Computed values

formula & space group & method & remark & B/G & longitudinal speed of sound [km/s] & speed of sound (transverse waves) [km/s] & average sound velocity [km/s] & Debye temperature θ$_D$ [K] & lower limit of lattice thermal conductivity [W/(m·K)] \\
\hline
RbCu2VS4 & Ama2 & r²SCAN & - & 1.98 & 3.46 & 1.90 & 2.12 & 222 & 0.50 \\
monoclinic Ca$_2$Co$_2$Si$_2$C & C2/m & r²SCAN & metallic, and in good metals electrons carry most of the heat & 1.42 & 6.64 & 4.00 & 4.42 & 527 & 1.3 \\
monoclinic Y$_2$Cu$_2$Al$_3$ & C2/m & r²SCAN & metallic, and in good metals electrons carry most of the heat & 1.81 & 5.65 & 3.19 & 3.54 & 398 & 0.95 \\
cubic LaMgAgZn & F$\bar{4}$3m & r²SCAN & metallic, and in good metals electrons carry most of the heat & 2.87 & 3.75 & 1.83 & 2.05 & 216 & 0.51 \\